According to r2SCAN, Pr5Ru3Al2 in I2_13 has a plasma frequency of 1.97 eV, an rms band velocity at the Fermi level of 2.41 ×10⁵ m/s and a ρ_0λ product of 32.3 ×10⁻¹⁶ Ω m².
At the r2SCAN+rVV10 level, In5Bi3 in I4/mcm shows a current spin polarization P (majority minus minority) of 0.00 %, a root-mean-square band velocity at E_F of 5.89 10⁵ m/s, a minimum directional plasma frequency of 3.79 eV, a resistivity–mean free path product of 18.9 10⁻¹⁶ Ω m², a resistivity × electron MFP, best axis of 18.3 10⁻¹⁶ Ω m² and a resistivity × electron MFP, worst axis of 20.0 10⁻¹⁶ Ω m².
According to HSE06, the (100) surface of RbLi6(BO3)2F in Pnma (ending in Li4O2 over F, from the bulk band edges) has a surface electron affinity (EA) of -0.63 eV.
According to r2SCAN, Ti3In5 in Pmmm has a nearest-neighbour In–In distance of 2.94 Å and a shortest Ti–In bond length of 2.99 Å.